Calculated properties

[r²SCAN+U+rVV10] FeF2 (P2/m): volume of the unit cell (12 atoms) = 145.7 Å³, volume per atom = 12.14 Å³
[MACE-MPA-0 (machine-learned potential)] rhombohedral NiPdMn2Sb2 (#160): volume of the conventional unit cell (hexagonal axes, 18 atoms) = 337.3 Å³, volume per atom = 18.74 Å³
[rVV10] HfTiV2Se2Te6 (P1): conventional cell volume (12 atoms) = 324.5 Å³, volume per atom = 27.04 Å³
[r²SCAN] tetragonal Al3PAs2 (#119): volume of the conventional unit cell = 264.4 Å³, number of formula units Z = 2, volume per atom = 22.04 Å³
[PBEsol] hexagonal Sn3AlCu12 (#187): conventional cell volume (Z = 1) = 215.3 Å³, volume per atom = 13.46 Å³
[PBEsol] CaPd2P2 (Fmmm): cell volume V (Z = 4) = 326.1 Å³
[PBEsol] simple cubic Bi (Pm-3m): volume of the unit cell = 33.48 Å³, number of atoms in the cell = 1
[rev-vdW-DF2] hexagonal GeSb4Te7 (P-3m1): cell volume V = 378.7 Å³, number of atoms in the cell = 12
[r²SCAN+U] trigonal PuScRbCl6 (#163): volume of the conventional unit cell (18 atoms) = 602.5 Å³
[r²SCAN+rVV10] orthorhombic MgEuK2Sb2 (#26): volume of the unit cell = 389.4 Å³, number of formula units Z = 2
[r²SCAN] tetragonal Be4NiFe2Si2 (#139): unit cell volume = 168.1 Å³, number of formula units Z = 2
[PBEsol+D3] monoclinic KSbCl4 (#12) (remark: doubtful: it relaxed to a cell whose proportions differ from the given one's by over 8%): unit-cell volume = 328.9 Å³, number of atoms in the cell = 12